{"compound": "Ni in Cu at 900 K", "method": "r2SCAN meta-GGA", "grain-boundary segregation free energy ΔG_seg [eV]": -0.070, "solute segregation energy at the strongest trapping site [eV]": -0.027, "volume change per solute atom [Å^3]": -1.34}
{"compound": "Co in the Ni matrix (T = 600 K)", "method": "r2SCAN meta-GGA", "grain-boundary segregation free energy ΔG_seg [eV]": -0.075, "solute segregation energy at the strongest trapping site [eV]": -0.047, "volume change per solute atom [Å^3]": 0.171}
{"compound": "Pb in an hcp Co matrix (T = 850 K)", "method": "r2SCAN meta-GGA", "grain-boundary segregation free energy ΔG_seg [eV]": -0.642, "solute segregation energy at the strongest trapping site [eV]": -0.756, "volume change per solute atom [Å^3]": 12.447}
{"compound": "Co in the Pt matrix (T = 500 K)", "method": "r2SCAN meta-GGA", "grain-boundary segregation free energy ΔG_seg [eV]": 0.088, "solute segregation energy at the strongest trapping site [eV]": -0.084, "volume change per solute atom [Å^3]": -2.87}